First-principles data

HfVMo (Imma), (211) slab by r²SCAN → electron work function 3.9 eV
Zr2WSi2 (P4/mbm), (110) slab, terminated by a half-occupied layer of Si over Zr by r²SCAN → electron work function 4.1 eV
La3Sb2S (Fddd), (102) surface by r2SCAN+rVV10 → electron work function 3.1 eV
CrRu6Al5 (Cmmm), (001) surface, ending in 3 Ru over CrAl2 by r²SCAN → electron work function 4.0 eV
epsilon-Ag3Sn (Pmmn), (100) surface by r²SCAN → electron work function 4.5 eV
Sc3Ag4Al4 (Immm), (103) slab by LDA → electron work function 3.6 eV
Hf2Ni2GaBi (I-42d), (100) surface, 8.5 Å film by optB86b-vdW → electron work function 4.2 eV
LaAl12O19 (P6_3mc), (10-11) slab, terminated by La over 2 O, 3 O (out of 5 O), 3 Al (out of Al3O2), Al (out of AlO), Al (out of AlO), AlO4 (out of Al2O4) and 2 O by r²SCAN → electron work function 3.4 eV
Y2CrNiSi4 (Pmmn), (101) slab by r²SCAN → electron work function 3.3 eV
Ta3Sb (Pm-3n), (110) surface, ending in half a plane of Sb over Ta by r²SCAN → electron work function 4.3 eV
PtZn3 (Pm-3n), (211) slab by r²SCAN → electron work function 4.3 eV
La2In (P-6m2), (10-10) slab, terminated by a half-occupied layer of La over LaIn by r²SCAN → electron work function 2.7 eV
Sc3Se2S2 (C2/m), (001) slab by r²SCAN → electron work function 4.3 eV
HoMgGe (P-62m), (10-10) slab by r²SCAN → electron work function 3.1 eV
MnFeB2 (P2_1/m), (001) slab, terminated by Fe over B by r²SCAN → electron work function 3.8 eV
ScMoC2 (R-3m), (10-14) slab by r²SCAN → electron work function 3.9 eV